Simulation summary

Crystal & Space group & Method & Remark & Result \\
\hline
tetragonal BeMn$_8$SiB$_{10}$O$_{24}$Te$_2$ & P-4 & r2SCAN+U & - & total magnetic moment 0.00 μB/formula unit \\
Y2FeAl4Ga2 & I4/mmm & PBEsol & another spin order may be lower & magnetic moment 1.15 μB per formula unit \\
CrPt4NiP & P4/mmm & BEEF-vdW & another spin order may be lower & magnetic moment 3.22 μB per formula unit \\
tetragonal BaGd$_2$ZnS$_5$ & I4/mcm & PBE & - & M$_{tot}$ per f.u. 0.00 Bohr magnetons \\
MnCr2O6 & P42/mnm & r²SCAN & - & magnetic moment 7.00 μB per formula unit \\
triclinic CsNa$_3$U$_4$Mo$_2$O$_{20}$ & P-1 & r2SCAN+rVV10 & - & net moment 0.00 μB/formula unit \\
rhombohedral LiFeSn$_2$O$_6$ & R3 & PBEsol+SOC & not the ground state & total spin moment 5.00 μB per formula unit \\
SrCdTaN3 & Cc & HSE06 & - & total magnetic moment per formula unit 0.00 μB \\
tetragonal Zr$_2$MnRu & P4/mmm & r²SCAN & - & M$_{tot}$ per f.u. 0.00 Bohr magnetons \\
trigonal IrCo$_3$Ni$_4$Ge$_4$ & P3m1 & rMS-RPBEl & another spin order may be lower & net moment 3.82 μB/formula unit \\
tetragonal ZrMnC & I-4m2 & PBE & another spin order may be lower & total spin moment 2.25 μB per formula unit \\
monoclinic Tl$_4$TiS$_4$ & Cc & PBE & - & net moment 0.00 μB/formula unit \\